DFT results

compound & symmetry & case & method & remark & result \\
\hline
C3 K1 Mn1 N3 & No. 14 & - & r²SCAN & - & conduction-band density-of-states effective mass 2.0 m_0; NC (300 K) 7.1e+19 cm^-3; energy of the next same-spin conduction band above the lowest conduction band 0.00 eV; energy offset to the CBM of the other spin channel 2.25 eV; mh* 2.0 m_0; mdh* 1.2 m_0 \\
Co1 Fe9 Mn3 & No. 1 & - & r²SCAN & - & average Bader charge of Mn 0.15 e; average Bader charge of Fe -0.03 e; average Bader charge of Co -0.18 e \\
lithium metagermanate & No. 36 & Li vacancy (VLi) & HSE & further charges may be stable & charge-state transition level (+1/0) referenced to the VBM 0.89 eV; donor ionization energy (+1/0) 4.78 eV; acceptor ionization energy (0/-1) 1.38 eV; charge-state transition level (0/-1) under the CBM 4.29 eV \\
film of M'-type GdTaO₄(010) on tetragonal KN₃(101) & - & - & r²SCAN+rVV10 & - & work of separation W_sep 0.641 J/m²; minimum interfacial distance 2.48 Å; interface dipole 1.01 eV \\
ordered Ba₀.₅Ca₀.₅Se & No. 166 & - & r²SCAN and r²SCAN+rVV10 & - & highest longitudinal-optic (LO) polar mode frequency 243 cm-1 \\
TiVC & I-4m2 & (100) surface, 8.2 Å film & r²SCAN+rVV10 & - & electronic DOS in a window of about ±0.2 eV centered on the Fermi energy 0.643 states/eV per atom \\
Fm-3m PbTe(100) on Pn-3m SiC2N4(100) & - & - & r²SCAN+rVV10 & - & work of separation W_sep 0.33 J/m²; minimum interfacial distance 2.34 Å; interface dipole -2.08 eV \\
AgCuCdSiS₄ & No. 31 & random substitutional alloy & HSE & - & computed SOC-corrected band gap 2.22 eV; computed band-gap bowing 0.15 eV \\
imiterite (Ag₂HgS₂) & No. 14 & - & r²SCAN & - & highest longitudinal-optic (LO) polar mode frequency 344 cm-1 \\
In2 N7 Sc2 Y3 & No. 166 & - & PBE0 & - & computed smallest valence-to-conduction band gap at the same k-point 2.890 eV \\
Ga2TeS2 & Cc & Te on S's site, site 4a at 0.03 0.41 0.11 & r²SCAN+rVV10 with HSE06 band edges & - & 0–0 transition energy for hole capture starting from charge state -2 2.19 eV; relaxation energy for hole capture in charge state -2 0.35 eV; mean phonon energy ħω for hole capture at q = -2 23 meV; lower-bound estimate of the Huang–Rhys parameter S for hole trapping in charge state -2 15.6; classical activation barrier to radiationless hole capture at a centre of charge -2 2.41 eV; free-to-bound emission peak (radiative hole capture, initial q = -2) 1.84 eV \\
Ge1 Mn1 S3 & No. 21 & - & r²SCAN+rVV10 & - & largest atomic magnetic moment 4.09 μ_B; volume magnetization μ0M 0.00 T; energy advantage of parallel spin alignment over the best alternative arrangement -121 meV per magnetic atom \\
B4 Ca1 Ti1 & No. 191 & - & HSE & - & ΔHf -0.62 eV per atom \\
Fe7GaAl4 & P-3m1 & - & r²SCAN & - & magnetic moment per atom 1.39 μB per atom \\
film of L12 Ni₃Si(110) on trigonal La₂O₃(0001) & - & - & r²SCAN+rVV10 & this method failed a lab check: work of separation & work of separation W_sep 2.08 J/m² \\
Li7 Nb1 O6 & No. 146 & O vacancy (VO), 9b site (0.05, 0.68, 0.1), under growth conditions most favorable to the defect & r²SCAN with HSE06 band edges & The perfect crystal gains by a distortion that a defect or a carrier set off in another calculation, so it is probably unstable at 0 K, and these numbers are for the undistorted form & formation energy (charge +2, Fermi level at VBM) -5.25 eV; formation energy (charge +1, Fermi level at VBM) -2.00 eV; formation energy (charge 0, Fermi level at VBM) 2.09 eV; formation energy (charge -1, Fermi level at VBM) 6.80 eV \\
(001)-oriented Ca2 Na3 O6 Ta1 surface & No. 70 & 4.9 Å slab & HSE & - & surface electron affinity (EA) 1.04 eV \\
In1 Rh2 Si1 & No. 123 & - & r²SCAN & - & average QTAIM atomic volume of Rh 16.6 Å^3; average QTAIM atomic volume of In 16.1 Å^3; average QTAIM atomic volume of Si 9.2 Å^3 \\
NdCl₃·6H₂O & No. 13 & - & r²SCAN+rVV10 & - & elastic constant C11 49.3 GPa; elastic constant C12 22.5 GPa; elastic constant C13 20.9 GPa; elastic constant C22 37.7 GPa; elastic constant C23 12.9 GPa; elastic constant C33 41.4 GPa \\
Ba1 N2 Ti1 & No. 122 & at a pressure of 10 GPa & GGA-PBEsol & - & minimum optical phonon frequency ω_min at the Γ point (imaginary modes negative) 83.06 cm-1; average electronic part of the relative permittivity 8.147; long-wavelength index of refraction (isotropic average) 2.854; optical anisotropy Δn (ne − no) -0.240 \\
γ-tantalum oxynitride & - & - & r²SCAN & - & bulk modulus B 240 GPa \\
S2 Sb2 Sn1 Te2 & No. 160 & - & MACE-MPA-0 (machine-learned potential) & doubtful: it includes the strain energy of another functional's geometry & ΔHf -0.21 eV per atom \\
Ag2 Sn3 Sr2 & No. 12 & - & r²SCAN & - & resistivity–mean free path product along the worst axis 23.9 ×10⁻¹⁶ Ω m² \\
ordered Hg₀.₅Cd₀.₅Te & No. 26 & - & r²SCAN & - & computed VBM–CBM gap 0.33 eV \\
Ba6 Nb4 O18 Sn1 & No. 166 & interstitial H atom (Hᵢ) & r²SCAN with HSE06 band edges & - & 0–0 transition energy for hole capture starting from charge state 0 3.98 eV; relaxation energy for hole capture in charge state 0 0.56 eV; mean phonon energy ħω for hole capture at q = 0 86 meV; lower-bound estimate of the Huang–Rhys parameter S for hole trapping in charge state 0 6.5; classical activation barrier to radiationless hole capture at a centre of charge 0 5.26 eV; free-to-bound emission peak (radiative hole capture, initial q = 0) 3.43 eV \\
YZrTe & P4/nmm & - & r²SCAN & - & electrical resistivity at 300 K 21.2 micro-ohm cm \\
RbPrTe2 & R-3m & - & r²SCAN & - & ΔHf -1.73 eV per atom \\
Ag1 Ni1 S3 Ti1 & No. 11 & - & r²SCAN & - & Vzz(Ti) 1.55 ×10²¹ V/m²; (Vxx − Vyy)/Vzz at the Ti site 0.50; abs(CQ) for Ti 9.27 MHz; highest pure quadrupole resonance frequency of titanium 1.94 MHz \\
orthorhombic yttrium manganite & - & - & HSE06, on the structure from r²SCAN & - & high-frequency dielectric constant ε∞ 4.88 \\
Ag2 Bi3 Na1 S6 & No. 12 & - & r²SCAN & - & conduction-band density-of-states effective mass 0.39 m_0; NC (300 K) 6.2e+18 cm^-3; energy distance from the lowest conduction band to the next 0.40 eV; mh* 0.54 m_0; mdh* 1.7 m_0; VB effective density of states at room temperature 5.5e+19 cm^-3 \\
langasite-type strontium gallium germanate & - & - & r²SCAN & - & self-trapping energy EST of a hole 0.89 eV; self-trapped hole level depth 2.15 eV \\
Cl8 Co2 Cs3 Rb1 & No. 164 & - & r²SCAN+U+rVV10 & - & ΔHf -1.75 eV per atom \\